[DFT-HSE06] La4O4TeS (space group P-3m1): total magnetic moment = 0.00 μB/formula unit
[PBE+D3] Fe2BP3O12 (space group #176) (remark: D3 may have made this false; in its own antiferromagnetic order): total magnetic moment = 0.00 μB/formula unit
[DFT-r2SCAN] Li3CaB6C6 (space group #162): total magnetic moment = 0.00 μB/formula unit
[DFT-PBEsol] MnFe3 (space group P4/mmm) (remark: other calculations of this phase find no net moment): total magnetic moment = 7.16 μB/formula unit
[DFT-r2SCAN] Co2PdPt4Cu (space group #99): total magnetic moment = 5.58 μB/formula unit
[DFT-r2SCAN] Mg2GaAsN4 (space group #31): total magnetic moment = 0.00 μB/formula unit
[DFT-r2SCAN] LiPuAs2 (space group #6): total magnetic moment = 0.01 μB/formula unit
[DFT-r2SCAN] TiCo3Al2 (space group P-3m1): total magnetic moment = 1.01 μB/formula unit